| crystal | space group | case | method | remark | result |
|---|---|---|---|---|---|
| CdSnS$_3$ (cadmium tin sulfide) | R$\bar{3}$ | on the lattice of ZnSnS3 | rVV10 | - | wavenumber of the lowest-lying optical phonon at the Brillouin zone centre (negative if imaginary) 36.02 1/cm |
| K$_3$OsNb$_2$O$_9$ (potassium osmium niobium oxide) | P$\bar{3}$m1 | - | r2SCAN, by a search for non-collinear orders | - | total magnetic moment allowing for noncollinear order 0.00 μB per formula unit |
| intermetallic LaAg$_2$AlPb | I4mm | I4mm order with 100% unlike pairs | r²SCAN | - | atomic volume 24 Å3/atom |
| Ba2NiCuSb2 | P-6m2 | - | r2SCAN with spin–orbit coupling | - | m$_L$(Ni) with spins along the c direction 0.028 μ_B; m$_L$(Ni) with spins along the a direction 0.027 μ_B |
| barium zirconium oxide | I4/mcm | point defect Zr$_\text{i}$, in the growth that favours it most | r2SCAN with HSE06 band edges | further charges may be stable | ΔE$_f$(q = -2) with the Fermi energy at the VBM 15.88 eV |
| a-Al$_{42.86}$N$_{14.29}$O$_{42.86}$ | - | point defect N$_\text{i}$, mean over sites, Fermi level at the valence band's top, against N2 molecules | HSE | this method failed its lab check in oxides; a learned potential made the glass | formation energy in charge state +1 1.54 eV; formation energy in charge state 0 3.22 eV; formation energy in charge state -1 5.53 eV; formation energy in charge state -2 8.86 eV; formation energy in charge state -3 11.57 eV |
| intermetallic SrCaPd$_2$In$_4$ | Amm2 | - | r²SCAN | - | Sr 4d PDOS at E$_F$ (states/eV/Sr atom) 0.29; Ca 3d PDOS at E$_F$ (states/eV/Ca atom) 0.25; Pd 4d PDOS at E$_F$ (states/eV/Pd atom) 0.15; In 5s PDOS at E$_F$ (states/eV/In atom) 0.055; In 5p PDOS at E$_F$ (states/eV/In atom) 0.39 |
| amorphous 68Al$_2$O$_3$·32La$_2$O$_3$ | - | - | r2SCAN+rVV10 | a learned potential made the glass | minimum thermal conductivity at 300 K (Cahill-Pohl model) 0.98 W m⁻¹ K⁻¹; κ$_{min}$ (Cahill-Pohl, high-T limit) 1.1 W m⁻¹ K⁻¹; longitudinal acoustic (LA) sound velocity v$_{LA}$ 5.52 km s⁻¹; transverse sound velocity 2.87 km s⁻¹ |
| MgAgSb | F-43m | - | r2SCAN+rVV10 | - | average net Bader charge per Mg atom 1.61 e; average net Bader charge per Ag atom -0.86 e; average net Bader charge per Sb atom -0.75 e |
| AgAuZnCl$_4$ (silver gold zinc chloride) | I$\bar{4}$ | - | HISS | - | calculated energy gap 3.4 eV |
| intermetallic Mn$_3$Ga$_2$Al$_2$ (100) surface | C2/m | 8.1 Å film | HSE | - | total magnetic moment per atom 1.6 μB per atom |
| a-Zr$_{33.33}$O$_{66.67}$ | - | point defect Ru$_\text{i}$ | HSE | this method missed its lab check; a learned potential made the glass | standard deviation of the vertical +1 → 0 trap level above the valence band edge, taken over sites 0.42 eV; standard deviation of the vertical 0 → +1 trap level above the valence band edge, taken over sites 0.18 eV |
| NaCrF$_6$ (sodium chromium fluoride) | P$\bar{1}$ | - | r2SCAN+U | - | m$_h$ at 7° to [100] 8.3 mₑ; hole mass 20° off the (010) normal 14 mₑ |
| Au$_3$Sb$_2$F$_{18}$ | P2$_1$/c | - | r2SCAN+rVV10 | - | elastic constant C$_{44}$ 9.6 GPa; elastic constant C$_{55}$ 6.6 GPa; elastic constant C$_{66}$ 12.5 GPa; elastic constant C$_{15}$ 6.1 GPa; elastic constant C$_{25}$ 1.7 GPa; elastic constant C$_{35}$ -5.1 GPa |
| intermetallic ScNbFeAl$_3$ (10$\bar{1}$1) surface | P$\bar{3}$m1 | - | r²SCAN | - | electron work function 4.0 eV |
| I41/amd Sn(110) on Cmcm AgCuS(010) | - | - | r2SCAN+rVV10 | - | shortest interfacial contact distance 2.57 Å; interfacial dipole shift -0.776 eV |